DFT results

According to PBEsol, BaMnPb2 (I4/mmm) has a unit cell volume of 495.6 Å³, a number of atoms in the cell of 16 and a volume per atom of 30.97 Å³. At the PET-MAD-S 1.6 (machine-learned potential) level, CdTe (P63/mmc) shows a unit cell volume (4 atoms) of 135.1 Å³.